Calculated properties

tetragonal BiSn2CoLa [P4/mmm] by r²SCAN+rVV10 → modulus of the bismuth nuclear quadrupole coupling e²Qq/h 438 MHz, highest zero-field quadrupole resonance frequency of the Bi nuclei 73.0 MHz
trigonal Sr6N3H2Cl [P-3m1] by r2SCAN → modulus of the chlorine nuclear quadrupole coupling e²Qq/h 4.14 MHz, highest zero-field quadrupole resonance frequency of the Cl nuclei 2.07 MHz
C11H9CuIN3O [P-1] by r²SCAN+rVV10 → modulus of the oxygen nuclear quadrupole coupling e²Qq/h 12.0 MHz, highest zero-field quadrupole resonance frequency of the O nuclei 3.33 MHz, I-site V_zz 28.8 ×10²¹ V/m², I-site field-gradient asymmetry parameter 0.67, modulus of the iodine nuclear quadrupole coupling e²Qq/h 479 MHz, highest zero-field quadrupole resonance frequency of the I nuclei 134 MHz
trigonal In6AuSr2 [P-3m1] by r2SCAN → modulus of the indium nuclear quadrupole coupling e²Qq/h 118 MHz, highest zero-field quadrupole resonance frequency of the In nuclei 18.2 MHz
ZnTiO3 [Cmc21] by r2SCAN → modulus of the titanium nuclear quadrupole coupling e²Qq/h 12.1 MHz, highest zero-field quadrupole resonance frequency of the Ti nuclei 2.50 MHz
CaZrIrO6 [P-31c] by r2SCAN → modulus of the zirconium nuclear quadrupole coupling e²Qq/h 26.9 MHz, highest zero-field quadrupole resonance frequency of the Zr nuclei 8.08 MHz, O-site V_zz 7.48 ×10²¹ V/m², O-site field-gradient asymmetry parameter 0.15, modulus of the oxygen nuclear quadrupole coupling e²Qq/h 4.63 MHz, highest zero-field quadrupole resonance frequency of the O nuclei 1.38 MHz
monoclinic InSO5H [C2/c] by r2SCAN → modulus of the hydrogen nuclear quadrupole coupling e²Qq/h 0.283 MHz, highest zero-field quadrupole resonance frequency of the H nuclei 0.220 MHz, S-site V_zz -0.65 ×10²¹ V/m², S-site field-gradient asymmetry parameter 0.96, modulus of the sulfur nuclear quadrupole coupling e²Qq/h 1.09 MHz, highest zero-field quadrupole resonance frequency of the S nuclei 0.621 MHz
trigonal Tl2KRbTe2 [P-3m1] by r²SCAN+rVV10 → modulus of the potassium nuclear quadrupole coupling e²Qq/h 2.55 MHz, highest zero-field quadrupole resonance frequency of the K nuclei 1.28 MHz, Tl-site V_zz 9.55 ×10²¹ V/m², Tl-site field-gradient asymmetry parameter 0.00, Te-site V_zz -5.40 ×10²¹ V/m², Te-site field-gradient asymmetry parameter 0.00
ZrTiSe [P4/nmm] by r2SCAN → modulus of the titanium nuclear quadrupole coupling e²Qq/h 7.17 MHz, highest zero-field quadrupole resonance frequency of the Ti nuclei 1.54 MHz, Se-site V_zz 2.54 ×10²¹ V/m², Se-site field-gradient asymmetry parameter 0.00
tetragonal CuRu2Y3 [P4/mmm] by r2SCAN → modulus of the copper nuclear quadrupole coupling e²Qq/h 13.7 MHz, highest zero-field quadrupole resonance frequency of the Cu nuclei 6.83 MHz
orthorhombic YBaON [Pca21] by r2SCAN → modulus of the nitrogen nuclear quadrupole coupling e²Qq/h 0.570 MHz, highest zero-field quadrupole resonance frequency of the N nuclei 0.563 MHz
monoclinic AlGa2Ti3 [C2/c] by r2SCAN → modulus of the aluminum nuclear quadrupole coupling e²Qq/h 7.62 MHz, highest zero-field quadrupole resonance frequency of the Al nuclei 2.27 MHz